Simulation summary

Hf2Ta4Al7 (R-3m)
functional: r²SCAN
volume of the conventional unit cell (hexagonal axes, 39 atoms): 653.2 Å³

tetragonal AuPd2NbMg2 (I4/mmm)
functional: PBEsol
volume of the conventional unit cell: 383.7 Å³
number of formula units Z: 4